Q: What does PET-OMat-S (machine-learned potential) give for MgBi2O6 (space group P42/mnm)?
A: The unit cell volume (18 atoms) is 241.7 Å³.

Q: What does optB88-vdW give for Hf2SSeTe2 (space group P3m1)?
A: The unit cell volume is 163.2 Å³, the number of formula units Z is 1 and the volume per atom is 27.20 Å³.

Q: What does DFT-r2SCAN give for the hafnium tantalum silicide HfTa3Si8 (space group No. 38)?
A: The conventional cell volume (Z = 2) is 364.8 Å³.

Task: estimate the HISS result for MgCuNiAl intermetallic (space group No. 216).
Answer: unit cell volume (Z = 4) 212.1 Å³ and volume per atom 13.26 Å³